| compound | space group | functional | cell volume (Z = 4) [Å³] |
|---|---|---|---|
| LiLuNiSn | F-43m | DFT-r2SCAN | 265.1 |